Computed values

compound	symmetry	case	method	remark	result
SrThBr6	No. 148	-1% biaxial strain in the (0001) plane	HSE06+BSE	doubtful	lowest direct exciton binding energy 1.592 eV; lowest dipole-allowed exciton energy 4.018 eV; refractive index at λ = 589 nm from the Bethe–Salpeter equation 1.981
AgScTe2	No. 164	-	hybrid DFT (HSE06)	-	computed VBM–CBM gap 0.82 eV
Nd3Si2S8Br(110) slab	No. 15	a half layer of Br termination above Nd	DFT (r2SCAN)	4f levels left out	E_SS − E_V (filled surface states) 0.32 eV; offset of the empty surface band minimum below the bulk CBM 0.20 eV; isotropic surface stress f (tensile positive) 0.0 N/m
Sr2NF	R3m	-	DFT (r2SCAN)	-	computed minimum direct band gap 1.94 eV